Task: estimate the r²SCAN+rVV10 result for a-Si31.2K4.3O64.5 (remark: a learned potential made the glass; the cells have voids).
Answer: S_vib(300 K) 1.89 k_B per atom and ZPE 100 meV atom⁻¹

Task: estimate the r²SCAN+rVV10 result for a-Nb15.3Ta5.1Ti3.6Te6O70.1 (remark: a learned potential made the glass).
Answer: S_vib(300 K) 2.41 k_B per atom and ZPE 70.6 meV atom⁻¹

Task: estimate the r²SCAN+rVV10 result for a-GeAsSe (atomic ratio Ge:As:Se = 40:17:43) (remark: a learned potential made the glass).
Answer: S_vib(300 K) 4.69 k_B per atom and ZPE 27.7 meV atom⁻¹

Task: estimate the r²SCAN+rVV10 result for a-Si–Y–O–N (27.8 at.% Si, 11.4 at.% Y, 37.1 at.% O and 23.7 at.% N) (remark: a learned potential made the glass).
Answer: S_vib(300 K) 1.76 k_B per atom and ZPE 95.1 meV atom⁻¹

Task: estimate the r²SCAN+rVV10 result for amorphous Zn69W19Ge12 oxide (remark: a learned potential made the glass).
Answer: S_vib(300 K) 2.72 k_B per atom and ZPE 65.9 meV atom⁻¹

Task: estimate the r²SCAN+rVV10 result for a-Bi23.3Zr11.9Ba3.1O61.8 (remark: a learned potential made the glass; the cells have voids).
Answer: S_vib(300 K) 3.18 k_B per atom and ZPE 54.1 meV atom⁻¹

Task: estimate the r²SCAN+rVV10 result for a-Si17.5La10.5Hf7O64.9 (remark: a learned potential made the glass).
Answer: S_vib(300 K) 2.26 k_B per atom and ZPE 81.9 meV atom⁻¹

Q: What does r²SCAN+rVV10 give for a-AgGeTe (atomic ratio Ag:Ge:Te = 25:9:66) (remark: a learned potential made the glass)?
A: The S_vib(300 K) is 6.04 k_B per atom and the ZPE is 17.1 meV atom⁻¹.

Q: What does r²SCAN+rVV10 give for a-ZrSiO4 (remark: a learned potential made the glass)?
A: The S_vib(300 K) is 1.98 k_B per atom and the ZPE is 86.2 meV atom⁻¹.

Task: estimate the r²SCAN+rVV10 result for a-GeTeSe (atomic ratio Ge:Te:Se = 34:15:51) (remark: a learned potential made the glass).
Answer: S_vib(300 K) 4.97 k_B per atom and ZPE 26.6 meV atom⁻¹

Task: estimate the r²SCAN+rVV10 result for a-Ti24Si9.3O66.7 (remark: a learned potential made the glass).
Answer: S_vib(300 K) 1.96 k_B per atom and ZPE 83.3 meV atom⁻¹

Task: estimate the r²SCAN+rVV10 result for a-Si23Al9.7Li4.5O62.8 (remark: a learned potential made the glass).
Answer: S_vib(300 K) 1.72 k_B per atom and ZPE 98.9 meV atom⁻¹

Q: What does r²SCAN+rVV10 give for amorphous Si56Mg32Al12 oxide (remark: a learned potential made the glass)?
A: The S_vib(300 K) is 1.76 k_B per atom and the ZPE is 94.9 meV atom⁻¹.

Q: What does r²SCAN+rVV10 give for a-La–Mg–Sr–O–N (33.9 at.% La, 5.1 at.% Mg, 3.4 at.% Sr, 54.2 at.% O and 3.5 at.% N) (remark: a learned potential made the glass)?
A: The S_vib(300 K) is 3.21 k_B per atom and the ZPE is 48.4 meV atom⁻¹.

Q: What does r2SCAN give for amorphous Fe62Si20Zr10B8 (remark: a learned potential made the glass)?
A: The S_vib(300 K) is 3.22 k_B per atom and the ZPE is 44.2 meV atom⁻¹.

Task: estimate the r2SCAN result for amorphous Ni63B37 (remark: a learned potential made the glass).
Answer: S_vib(300 K) 2.63 k_B per atom and ZPE 58.7 meV atom⁻¹

Q: What does r²SCAN+rVV10 give for a-Al22.7Zr11Lu4.2O62.2 (remark: a learned potential made the glass)?
A: The S_vib(300 K) is 1.92 k_B per atom and the ZPE is 80.2 meV atom⁻¹.

Task: estimate the r²SCAN+rVV10 result for a-AsSbSe (atomic ratio As:Sb:Se = 11:50:39) (remark: a learned potential made the glass).
Answer: S_vib(300 K) 5.42 k_B per atom and ZPE 21.4 meV atom⁻¹

Task: estimate the r²SCAN+rVV10 result for a-Ta11.4Hf10.8Ge6.8W1.8O69.2 (remark: a learned potential made the glass).
Answer: S_vib(300 K) 2.42 k_B per atom and ZPE 72.4 meV atom⁻¹

Q: What does r²SCAN+rVV10 give for a-Si26.5Ba10.3O63.2 (remark: a learned potential made the glass)?
A: The S_vib(300 K) is 2.20 k_B per atom and the ZPE is 90.7 meV atom⁻¹.

Task: estimate the r²SCAN+rVV10 result for a-Hf–Si–O–N (25 at.% Hf, 13.5 at.% Si, 30.8 at.% O and 30.8 at.% N) (remark: a learned potential made the glass).
Answer: S_vib(300 K) 2.12 k_B per atom and ZPE 82.0 meV atom⁻¹

Q: What does r²SCAN+rVV10 give for amorphous Ge24Si10Se41Te25 (remark: a learned potential made the glass)?
A: The S_vib(300 K) is 4.91 k_B per atom and the ZPE is 28.8 meV atom⁻¹.

Q: What does r²SCAN+rVV10 give for a-Zn22.1Hf7.1Sn6.7In5.8O58.3 (remark: a learned potential made the glass)?
A: The S_vib(300 K) is 2.66 k_B per atom and the ZPE is 61.4 meV atom⁻¹.

Task: estimate the r²SCAN+rVV10 result for a-GeSbSe (atomic ratio Ge:Sb:Se = 10:29:61) (remark: a learned potential made the glass).
Answer: S_vib(300 K) 5.23 k_B per atom and ZPE 23.8 meV atom⁻¹

Task: estimate the r²SCAN+rVV10 result for amorphous Ti85Sc10Zr5 oxide (remark: a learned potential made the glass).
Answer: S_vib(300 K) 2.06 k_B per atom and ZPE 74.1 meV atom⁻¹

Task: estimate the r²SCAN+rVV10 result for amorphous B52N21H17Si10 at 1.729 g/cm³ (remark: a learned potential made the glass).
Answer: S_vib(300 K) 1.040 k_B per atom and ZPE 145 meV atom⁻¹

Task: estimate the r²SCAN+rVV10 result for a-Ta13.7W7.4Ge4.9Ti2.6O71.4 (remark: a learned potential made the glass; the cells have voids).
Answer: S_vib(300 K) 2.44 k_B per atom and ZPE 74.3 meV atom⁻¹

Q: What does r²SCAN+rVV10 give for a-GaSe (atomic ratio Ga:Se = 13:87) (remark: a learned potential made the glass)?
A: The S_vib(300 K) is 5.16 k_B per atom and the ZPE is 25.3 meV atom⁻¹.

Task: estimate the r²SCAN+rVV10 result for a-GeSbTeSe (atomic ratio Ge:Sb:Te:Se = 18:34:23:25) (remark: a learned potential made the glass).
Answer: S_vib(300 K) 5.52 k_B per atom and ZPE 20.9 meV atom⁻¹

Q: What does r²SCAN+rVV10 give for a-Ti19.2Nb8.3Hf4.5O68.1 (remark: a learned potential made the glass)?
A: The S_vib(300 K) is 2.15 k_B per atom and the ZPE is 73.3 meV atom⁻¹.

Task: estimate the r²SCAN+rVV10 result for a-SiC0.19 (2.512 g/cm3) (remark: a learned potential made the glass).
Answer: S_vib(300 K) 2.09 k_B per atom and ZPE 71.1 meV atom⁻¹

Task: estimate the r²SCAN+rVV10 result for a-GeTeSe (atomic ratio Ge:Te:Se = 32:33:35) (remark: a learned potential made the glass).
Answer: S_vib(300 K) 5.22 k_B per atom and ZPE 24.6 meV atom⁻¹